First-principles data

* Y₅B (space group Cmcm): r2SCAN meta-GGA (remark: the magnetic order is undecided) total spin moment 2.9 μB per formula unit
* Mn₄BrClI₁₀ (space group Imm2): rev-vdW-DF2 (remark: another spin order may be lower) total spin moment 15.98 μB per formula unit